First-principles data

barium manganese niobate (P-3m1, trigonal) | PBE | unit cell volume: 214.0 Å³ | number of atoms in the cell: 15
Si<sub>4</sub>TaTi (Amm2, orthorhombic) | PBEsol | unit cell volume (Z = 2): 171.1 Å³ | volume per atom: 14.26 Å³
Cs2Cu2ZrSe4 (C222) | r²SCAN+rVV10 | unit cell volume (Z = 2): 504.7 Å³
Bi<sub>2</sub>CuPt<sub>7</sub>Sb<sub>2</sub> (I4/mmm, tetragonal) | r2SCAN | unit cell volume: 494.9 Å³ | number of formula units Z: 2
CaZn2S2Te (Imm2) | PBE | unit cell volume: 319.5 Å³ | number of atoms in the cell: 12 | volume per atom: 26.63 Å³
AgCu3In2 (P3m1) | PBEsol | unit cell volume (Z = 1): 96.99 Å³ | volume per atom: 16.16 Å³
C<sub>4</sub>H<sub>3</sub>Cl<sub>2</sub>NS (P2<sub>1</sub>/c, monoclinic) | HSE06+D3(BJ) | unit cell volume: 637.2 Å³ | number of formula units Z: 4 | volume per atom: 14.48 Å³
orthorhombic Rb4KI5 (Immm) | PET-OMat-S+D3(BJ) (machine-learned potential) | unit cell volume: 957.3 Å³ | number of formula units Z: 2
Au<sub>6</sub>InSc<sub>8</sub>Zn (C2/m, monoclinic) | PET-OMAD-S (machine-learned potential) | unit cell volume: 611.3 Å³ | number of formula units Z: 2 | volume per atom: 19.10 Å³
Mg<sub>2</sub>N<sub>3</sub>Nb (Amm2, orthorhombic) | r2SCAN | unit cell volume (12 atoms): 217.1 Å³
AsBaSe<sub>2</sub> (C2, monoclinic) | r²SCAN+rVV10 | unit cell volume (16 atoms): 494.6 Å³
F<sub>4</sub>MgPb (Cmcm, orthorhombic) | r2SCAN | unit cell volume: 322.0 Å³ | number of atoms in the cell: 24
AgInSn (Fmmm, orthorhombic) | r2SCAN | unit cell volume: 553.9 Å³ | number of formula units Z: 8 | volume per atom: 23.08 Å³
copper indium oxide (P3m1, trigonal) | PBEsol | unit cell volume (4 atoms): 54.49 Å³ | volume per atom: 13.62 Å³
Ca<sub>6</sub>S<sub>8</sub>Ti (Fm-3m, cubic) | PET-OMat-S (machine-learned potential) | unit cell volume (60 atoms): 1439 Å³
Al<sub>3</sub>Ga<sub>3</sub>Sb<sub>7</sub>Sc (R3m, rhombohedral) | PBEsol | unit cell volume (hexagonal axes, 42 atoms): 1250 Å³
KAl(CN2)2 (I4/mcm) | r2SCAN | unit cell volume: 527.0 Å³ | number of atoms in the cell: 32
B<sub>3</sub>NP<sub>2</sub> (Cmcm, orthorhombic) | vdW-DF3-opt1 | unit cell volume: 317.4 Å³ | number of formula units Z: 4
Hf<sub>2</sub>IrRu (Fm-3m, cubic) | rev-vdW-DF2 | unit cell volume (16 atoms): 273.2 Å³
Cs<sub>2</sub>IrO<sub>3</sub> (Immm, orthorhombic) | r²SCAN+rVV10 | unit cell volume: 254.2 Å³ | number of formula units Z: 2
MgNi<sub>2</sub>Sn (Fm-3m, cubic) | PBE | unit cell volume: 236.2 Å³ | number of formula units Z: 4
Ba<sub>2</sub>CuLi (P6<sub>3</sub>/mmc, hexagonal) | vdW-DF-cx | unit cell volume: 293.3 Å³ | number of formula units Z: 2 | volume per atom: 36.66 Å³
Ge<sub>2</sub>MoSi<sub>4</sub>W<sub>2</sub> (Fmm2, orthorhombic) | SCAN | unit cell volume (36 atoms): 497.2 Å³
Cu<sub>2</sub>MgO<sub>4</sub>Zr (P2/m, monoclinic) | r2SCAN | unit cell volume (8 atoms): 101.0 Å³ | volume per atom: 12.62 Å³